crystal	symmetry	functional	onset of direct absorption at 1 per μm [eV]	calculated onset above band gap [eV]	onset of direct absorption at 10 per μm [eV]	direct absorption at 589 nm [per μm]	efficiency of an ideal solar cell 0.5 μm thick by direct absorption [%]
CsCmNb2O7	Pmc2_1	r2SCAN shifted to the HSE06 gap	4.11	0.44	5.19	0.00	0.2